Within r2SCAN + SOC, mobile holes (h⁺) in tetragonal CsN$_3$ (I4/mcm) (remark: The holes are so heavy that they may hop rather than move in bands, which the calculation assumes) is found to have a Seebeck coefficient (1e+18 cm⁻³ doping, 600 K) of 870 μV/K, a Seebeck coefficient (1e+19 cm⁻³ doping, 600 K) of 672 μV/K, a Seebeck coefficient (1e+20 cm⁻³ doping, 600 K) of 474 μV/K and a Seebeck coefficient (1e+21 cm⁻³ doping, 600 K) of 277 μV/K.
Within HSE06 + SOC, mobile holes (h⁺) in pyrite-type PtBi$_2$ is found to have a Seebeck coefficient (1e+18 cm⁻³ doping, 600 K) of 13 μV/K, a Seebeck coefficient (1e+19 cm⁻³ doping, 600 K) of 14 μV/K, a Seebeck coefficient (1e+20 cm⁻³ doping, 600 K) of 17 μV/K and a Seebeck coefficient (1e+21 cm⁻³ doping, 600 K) of 32 μV/K.
Mobile holes (h⁺) in Ga$_2$SnO$_4$ (Ama2) was studied in r2SCAN + SOC, where its Seebeck coefficient (1e+18 cm⁻³ doping, 600 K) equals 787 μV/K, its Seebeck coefficient (1e+19 cm⁻³ doping, 600 K) equals 589 μV/K, its Seebeck coefficient (1e+20 cm⁻³ doping, 600 K) equals 390 μV/K and its Seebeck coefficient (1e+21 cm⁻³ doping, 600 K) equals 192 μV/K.
Within r2SCAN + SOC, mobile holes (h⁺) in Zn$_2$SnSiN$_4$ (Pmn2$_1$) is found to have a Seebeck coefficient (1e+18 cm⁻³ doping, 600 K) of 703 μV/K, a Seebeck coefficient (1e+19 cm⁻³ doping, 600 K) of 505 μV/K, a Seebeck coefficient (1e+20 cm⁻³ doping, 600 K) of 309 μV/K and a Seebeck coefficient (1e+21 cm⁻³ doping, 600 K) of 129 μV/K.
Electrons in NaGaCl4 (P212121) was studied in r2SCAN + SOC, where its Seebeck coefficient (1e+18 cm⁻³ doping, 600 K) equals -514 μV/K, its Seebeck coefficient (1e+19 cm⁻³ doping, 600 K) equals -318 μV/K and its Seebeck coefficient (1e+20 cm⁻³ doping, 600 K) equals -141 μV/K.
Holes in CsLaZnTe3 (Cmcm) was studied in HSE06 + SOC, where its Seebeck coefficient (1e+18 cm⁻³ doping, 600 K) equals 577 μV/K, its Seebeck coefficient (1e+19 cm⁻³ doping, 600 K) equals 381 μV/K, its Seebeck coefficient (1e+20 cm⁻³ doping, 600 K) equals 201 μV/K and its Seebeck coefficient (1e+21 cm⁻³ doping, 600 K) equals 68 μV/K.
Within HSE06 + SOC, mobile holes (h⁺) in Ca$_3$Ga$_4$O$_9$ (Cmm2) (remark: The holes are so heavy that they may hop rather than move in bands, which the calculation assumes) is found to have a Seebeck coefficient (1e+18 cm⁻³ doping, 600 K) of 721 μV/K, a Seebeck coefficient (1e+19 cm⁻³ doping, 600 K) of 522 μV/K, a Seebeck coefficient (1e+20 cm⁻³ doping, 600 K) of 324 μV/K and a Seebeck coefficient (1e+21 cm⁻³ doping, 600 K) of 133 μV/K.
Holes in ErAgS2 (I41md) was studied in hybrid DFT (HSE06), where its Seebeck coefficient (1e+18 cm⁻³ doping, 600 K) equals 649 μV/K, its Seebeck coefficient (1e+19 cm⁻³ doping, 600 K) equals 451 μV/K, its Seebeck coefficient (1e+20 cm⁻³ doping, 600 K) equals 255 μV/K and its Seebeck coefficient (1e+21 cm⁻³ doping, 600 K) equals 76 μV/K.
Within HSE06 + SOC, holes in ScInS3 (P21/m) is found to have a Seebeck coefficient (1e+18 cm⁻³ doping, 600 K) of 599 μV/K, a Seebeck coefficient (1e+19 cm⁻³ doping, 600 K) of 402 μV/K, a Seebeck coefficient (1e+20 cm⁻³ doping, 600 K) of 214 μV/K and a Seebeck coefficient (1e+21 cm⁻³ doping, 600 K) of 87 μV/K.
Electrons in the conduction band of CuSnIrS$_4$ (Imma) was studied in HSE06 + SOC, where its Seebeck coefficient (1e+18 cm⁻³ doping, 600 K) equals -489 μV/K, its Seebeck coefficient (1e+19 cm⁻³ doping, 600 K) equals -295 μV/K and its Seebeck coefficient (1e+20 cm⁻³ doping, 600 K) equals -127 μV/K.
Within r2SCAN + SOC, electrons in Sr2PN3 (Cmce) is found to have a Seebeck coefficient (1e+18 cm⁻³ doping, 600 K) of -566 μV/K, a Seebeck coefficient (1e+19 cm⁻³ doping, 600 K) of -371 μV/K, a Seebeck coefficient (1e+20 cm⁻³ doping, 600 K) of -199 μV/K and a Seebeck coefficient (1e+21 cm⁻³ doping, 600 K) of -75 μV/K.
Mobile holes (h⁺) in Sc$_2$Te$_3$ (Fddd) was studied in r2SCAN + SOC (remark: The undoped crystal's own electrons and holes change the coefficient by 10 μV/K or more up to 10¹⁹ per cm³ at 300 K, up to 10²⁰ at 600 K and up to 10²⁰ at 900 K, and the second set's often at heavier doping and lower temperature too. Those values, of which some even have their sign reversed, hang on the overlap, and on giving electrons and holes the same relaxation time. r2SCAN can close a real gap. HSE06 gives these bands a gap of 0.26 eV), where its Seebeck coefficient (1e+18 cm⁻³ doping, 600 K) equals -14 μV/K and its Seebeck coefficient (1e+20 cm⁻³ doping, 600 K) equals 82 μV/K.
Within r2SCAN + SOC, electrons in the conduction band of SnIrS (P2$_1$/c) (remark: The undoped crystal's own electrons and holes change the coefficient by 10 μV/K or more up to 10¹⁹ per cm³ at 600 K and up to 10²⁰ at 900 K, and the second set's often at heavier doping and lower temperature too. Those values, of which some even have their sign reversed, hang on the gap, and on giving electrons and holes the same relaxation time. r2SCAN usually makes a gap too narrow. HSE06 gives these bands a gap of 0.70 eV) is found to have a Seebeck coefficient (1e+18 cm⁻³ doping, 600 K) of -1 μV/K, a Seebeck coefficient (1e+19 cm⁻³ doping, 600 K) of -354 μV/K, a Seebeck coefficient (1e+20 cm⁻³ doping, 600 K) of -261 μV/K and a Seebeck coefficient (1e+21 cm⁻³ doping, 600 K) of -111 μV/K.
Electrons in the conduction band of La$_2$O$_2$(CN$_2$) (P-3m1) was studied in HSE06 + SOC, where its Seebeck coefficient (1e+18 cm⁻³ doping, 600 K) equals -717 μV/K, its Seebeck coefficient (1e+19 cm⁻³ doping, 600 K) equals -519 μV/K, its Seebeck coefficient (1e+20 cm⁻³ doping, 600 K) equals -322 μV/K and its Seebeck coefficient (1e+21 cm⁻³ doping, 600 K) equals -136 μV/K.
Within HSE06 + SOC, electrons in the conduction band of SrYAgSe$_3$ (Cmcm) is found to have a Seebeck coefficient (1e+18 cm⁻³ doping, 600 K) of -552 μV/K, a Seebeck coefficient (1e+19 cm⁻³ doping, 600 K) of -356 μV/K, a Seebeck coefficient (1e+20 cm⁻³ doping, 600 K) of -174 μV/K and a Seebeck coefficient (1e+21 cm⁻³ doping, 600 K) of -55 μV/K.
Within r2SCAN + SOC, electrons in the conduction band of GaAlO$_3$ (Pna2$_1$) is found to have a Seebeck coefficient (1e+18 cm⁻³ doping, 600 K) of -449 μV/K, a Seebeck coefficient (1e+19 cm⁻³ doping, 600 K) of -255 μV/K and a Seebeck coefficient (1e+20 cm⁻³ doping, 600 K) of -94 μV/K.
Electrons in the conduction band of RbSmO$_2$ (R-3m) was studied in r2SCAN + SOC, where its Seebeck coefficient (1e+18 cm⁻³ doping, 600 K) equals -622 μV/K, its Seebeck coefficient (1e+19 cm⁻³ doping, 600 K) equals -424 μV/K, its Seebeck coefficient (1e+20 cm⁻³ doping, 600 K) equals -232 μV/K and its Seebeck coefficient (1e+21 cm⁻³ doping, 600 K) equals -79 μV/K.
Holes in PdV2O6 (C2/c) was studied in HSE06 + SOC, where its Seebeck coefficient (1e+18 cm⁻³ doping, 600 K) equals 697 μV/K, its Seebeck coefficient (1e+19 cm⁻³ doping, 600 K) equals 498 μV/K, its Seebeck coefficient (1e+20 cm⁻³ doping, 600 K) equals 303 μV/K and its Seebeck coefficient (1e+21 cm⁻³ doping, 600 K) equals 124 μV/K.
Within HSE06 + SOC, electrons in TiSnO3 (P21/m) is found to have a Seebeck coefficient (1e+18 cm⁻³ doping, 600 K) of -811 μV/K, a Seebeck coefficient (1e+19 cm⁻³ doping, 600 K) of -613 μV/K, a Seebeck coefficient (1e+20 cm⁻³ doping, 600 K) of -415 μV/K and a Seebeck coefficient (1e+21 cm⁻³ doping, 600 K) of -223 μV/K.
Within HSE06 + SOC, electrons in the conduction band of ZnGa$_2$SeS$_3$ (P1) is found to have a Seebeck coefficient (1e+18 cm⁻³ doping, 600 K) of -395 μV/K, a Seebeck coefficient (1e+19 cm⁻³ doping, 600 K) of -206 μV/K and a Seebeck coefficient (1e+20 cm⁻³ doping, 600 K) of -72 μV/K.
Electrons in the conduction band of NaTbO$_2$ (I4$_1$/amd) was studied in r2SCAN + SOC, where its Seebeck coefficient (1e+18 cm⁻³ doping, 600 K) equals -532 μV/K, its Seebeck coefficient (1e+19 cm⁻³ doping, 600 K) equals -339 μV/K, its Seebeck coefficient (1e+20 cm⁻³ doping, 600 K) equals -171 μV/K and its Seebeck coefficient (1e+21 cm⁻³ doping, 600 K) equals -55 μV/K.
Electrons in the conduction band of Ca$_2$SnO$_2$S$_2$ (C2/m) was studied in r2SCAN + SOC, where its Seebeck coefficient (1e+18 cm⁻³ doping, 600 K) equals -708 μV/K, its Seebeck coefficient (1e+19 cm⁻³ doping, 600 K) equals -510 μV/K, its Seebeck coefficient (1e+20 cm⁻³ doping, 600 K) equals -312 μV/K and its Seebeck coefficient (1e+21 cm⁻³ doping, 600 K) equals -122 μV/K.
Mobile holes (h⁺) in Sn$_3$As$_2$Te$_2$S$_4$ (R-3m) was studied in HSE06 + SOC, where its Seebeck coefficient (1e+18 cm⁻³ doping, 600 K) equals 88 μV/K, its Seebeck coefficient (1e+19 cm⁻³ doping, 600 K) equals 266 μV/K and its Seebeck coefficient (1e+20 cm⁻³ doping, 600 K) equals 177 μV/K.
Mobile holes (h⁺) in Ca$_3$Rh(CN)$_3$ (P6$_3$/m) was studied in HSE06 + SOC, where its Seebeck coefficient (1e+18 cm⁻³ doping, 600 K) equals 792 μV/K, its Seebeck coefficient (1e+19 cm⁻³ doping, 600 K) equals 594 μV/K, its Seebeck coefficient (1e+20 cm⁻³ doping, 600 K) equals 395 μV/K and its Seebeck coefficient (1e+21 cm⁻³ doping, 600 K) equals 193 μV/K.
Mobile holes (h⁺) in Zr$_2$NiRuBi$_2$ (I-42d) was studied in r2SCAN + SOC (remark: The undoped crystal's own electrons and holes change the coefficient by 10 μV/K or more up to 10¹⁸ per cm³ at 600 K and up to 10¹⁹ at 900 K, and the second set's often at heavier doping and lower temperature too. Those values, of which some even have their sign reversed, hang on the gap, and on giving electrons and holes the same relaxation time. HSE06 gives these bands a gap of 0.67 eV), where its Seebeck coefficient (1e+18 cm⁻³ doping, 600 K) equals 397 μV/K, its Seebeck coefficient (1e+19 cm⁻³ doping, 600 K) equals 434 μV/K, its Seebeck coefficient (1e+20 cm⁻³ doping, 600 K) equals 264 μV/K and its Seebeck coefficient (1e+21 cm⁻³ doping, 600 K) equals 146 μV/K.
Electrons in PtS2 (R-3m) was studied in HSE06 + SOC, where its Seebeck coefficient (1e+18 cm⁻³ doping, 600 K) equals -714 μV/K, its Seebeck coefficient (1e+19 cm⁻³ doping, 600 K) equals -516 μV/K, its Seebeck coefficient (1e+20 cm⁻³ doping, 600 K) equals -321 μV/K and its Seebeck coefficient (1e+21 cm⁻³ doping, 600 K) equals -144 μV/K.
Within HSE06 + SOC, mobile holes (h⁺) in SrPt$_3$Al$_2$ (P6/mmm) is found to have a Seebeck coefficient (1e+18 cm⁻³ doping, 600 K) of 0 μV/K, a Seebeck coefficient (1e+19 cm⁻³ doping, 600 K) of 0 μV/K, a Seebeck coefficient (1e+20 cm⁻³ doping, 600 K) of 1 μV/K and a Seebeck coefficient (1e+21 cm⁻³ doping, 600 K) of 4 μV/K.
Within HSE06 + SOC, mobile holes (h⁺) in Bi$_2$MgPtO$_6$ (P2$_1$/c) is found to have a Seebeck coefficient (1e+18 cm⁻³ doping, 600 K) of 725 μV/K, a Seebeck coefficient (1e+19 cm⁻³ doping, 600 K) of 527 μV/K, a Seebeck coefficient (1e+20 cm⁻³ doping, 600 K) of 332 μV/K and a Seebeck coefficient (1e+21 cm⁻³ doping, 600 K) of 158 μV/K.
Mobile holes (h⁺) in CaBi$_2$O$_6$ (P4$_2$/mnm) was studied in r2SCAN + SOC (remark: The undoped crystal's own electrons and holes change the coefficient by 10 μV/K or more up to 10¹⁹ per cm³ at 300 K, up to 10²⁰ at 600 K and up to 10²¹ at 900 K, and the second set's often at heavier doping and lower temperature too. Those values, of which some even have their sign reversed, hang on the gap, and on giving electrons and holes the same relaxation time. r2SCAN usually makes a gap too narrow. HSE06 gives these bands a gap of 0.99 eV), where its Seebeck coefficient (1e+18 cm⁻³ doping, 600 K) equals -132 μV/K, its Seebeck coefficient (1e+19 cm⁻³ doping, 600 K) equals -103 μV/K, its Seebeck coefficient (1e+20 cm⁻³ doping, 600 K) equals 190 μV/K and its Seebeck coefficient (1e+21 cm⁻³ doping, 600 K) equals 122 μV/K.
Within HSE06 + SOC, mobile holes (h⁺) in Ba$_5$Sb$_4$ (Cmce) is found to have a Seebeck coefficient (1e+18 cm⁻³ doping, 600 K) of 512 μV/K, a Seebeck coefficient (1e+19 cm⁻³ doping, 600 K) of 360 μV/K, a Seebeck coefficient (1e+20 cm⁻³ doping, 600 K) of 171 μV/K and a Seebeck coefficient (1e+21 cm⁻³ doping, 600 K) of 15 μV/K.
Electrons in the conduction band of CaIr$_2$B$_2$ (Fddd) was studied in r2SCAN + SOC (remark: The undoped crystal's own electrons and holes change the coefficient by 10 μV/K or more up to 10²¹ per cm³ at 300 K, up to 10²¹ at 600 K and up to 10²¹ at 900 K, and the second set's often at heavier doping and lower temperature too. Those values, of which some even have their sign reversed, hang on the overlap, and on giving electrons and holes the same relaxation time. r2SCAN can close a real gap. HSE06 gives these bands no gap), where its Seebeck coefficient (1e+18 cm⁻³ doping, 600 K) equals 23 μV/K, its Seebeck coefficient (1e+19 cm⁻³ doping, 600 K) equals 23 μV/K, its Seebeck coefficient (1e+20 cm⁻³ doping, 600 K) equals 22 μV/K and its Seebeck coefficient (1e+21 cm⁻³ doping, 600 K) equals 13 μV/K.
Within HSE06 + SOC, mobile holes (h⁺) in Ag$_2$CdSiSe$_2$S$_2$ (Fmm2) is found to have a Seebeck coefficient (1e+18 cm⁻³ doping, 600 K) of 645 μV/K, a Seebeck coefficient (1e+19 cm⁻³ doping, 600 K) of 447 μV/K, a Seebeck coefficient (1e+20 cm⁻³ doping, 600 K) of 256 μV/K and a Seebeck coefficient (1e+21 cm⁻³ doping, 600 K) of 97 μV/K.